Computed values

Q: What does PBEsol give for TiHf2NbO8 (Cmmm)?
A: The cell volume V is 281.7 Å³ and the number of atoms in the cell is 24.